Simulation summary

Crystal	Space group	System	Theory	Remark	Result
Sr2ScTaS6	P21/c	electrons	r2SCAN+SOC	The undoped crystal's own electrons and holes change the coefficient by 10 μV/K or more up to 10¹⁸ per cm³ at 900 K, and the second set's often at heavier doping and lower temperature too. Those values hang on the gap, and on giving electrons and holes the same relaxation time. r2SCAN usually makes a gap too narrow. HSE06 gives these bands a gap of 1.62 eV	Seebeck coefficient α for a doping density of 1e+18/cm³ at 300 K -549 μV/K; Seebeck coefficient α for a doping density of 1e+19/cm³ at 300 K -358 μV/K; Seebeck coefficient α for a doping density of 1e+20/cm³ at 300 K -188 μV/K; Seebeck coefficient α for a doping density of 1e+21/cm³ at 300 K -50 μV/K
Li2Ni5Si	P4/mmm	-	r²SCAN	-	ΔEf -0.13 eV/atom